Computed values

Q: What does DFT-HSE06 give for Cs2FBr (space group R-3m)?
A: The conventional cell volume (hexagonal axes) is 446.5 Å³, the number of formula units Z is 3 and the volume per atom is 37.21 Å³.

Task: estimate the HISS result for ordered PbSn0.5Si0.5As2 (space group I-4).
Answer: conventional cell volume (16 atoms) 437.5 Å³

Q: What does DFT-r2SCAN give for Hg7F13 (space group P4/mmm)?
A: The conventional cell volume is 290.0 Å³ and the number of atoms in the cell is 20.

Q: What does PBE+U give for Ni2Tl3O4 (space group Fddd)?
A: The conventional cell volume is 1182 Å³ and the number of formula units Z is 8.

Q: What does r2SCAN+U give for GaCrVO4 (space group Imma)?
A: The conventional cell volume is 290.1 Å³ and the number of atoms in the cell is 28.

Q: What does r2SCAN+rVV10 give for NbFeNiAs (space group P21/m)?
A: The conventional cell volume is 431.0 Å³, the number of atoms in the cell is 32 and the volume per atom is 13.47 Å³.

Q: What does DFT-r2SCAN give for FeIr2 (space group P-3m1)?
A: The conventional cell volume (3 atoms) is 40.82 Å³.

Q: What does DFT-r2SCAN give for Sr2RhTaO6 (space group Fm-3m)?
A: The conventional cell volume is 502.8 Å³, the number of formula units Z is 4 and the volume per atom is 12.57 Å³.

Task: estimate the GFN1-xTB (tight binding) result for ordered Al0.5Ga0.5As (space group Ima2).
Answer: conventional cell volume (32 atoms) 730.1 Å³

Q: What does DFT-r2SCAN give for W3Fe5 (space group P4/mmm)?
A: The conventional cell volume (8 atoms) is 104.7 Å³.

Task: estimate the PET-OMAD-S (machine-learned potential) result for Ca6Se3TeS2 (space group C2/m).
Answer: conventional cell volume 605.7 Å³ and number of atoms in the cell 24

Q: What does MACE-MPA-0 (machine-learned potential) give for Ru3RhCo2Al6 (space group P2/m)?
A: The conventional cell volume (Z = 1) is 156.0 Å³.